First-principles data

| compound | symmetry | method | result |
|---|---|---|---|
| Hg2Ag4Cl5Br | P3m1 | DFT (PBE) | cell volume 385.2 Å³; number of formula units Z 1; volume per atom 32.10 Å³ |
| Ba7Ge3N2 | Cmmm | DFT (r2SCAN) | cell volume 758.2 Å³; number of atoms in the cell 24 |